First-principles data

* boron thiophosphate (BPS4) (space group No. 82): DFT-PBEsol mean electron effective mass 2.06 electron masses
* defect chalcopyrite ZnGa2Se4 (space group I-4): DFT-PBEsol mean electron effective mass 0.13 electron masses